DFT results

DFT-r2SCAN gives orthorhombic intermetallic Ta3Co4Rh (Cmmm) an avg. distance from Co to its 12 NNs of 2.691 Å.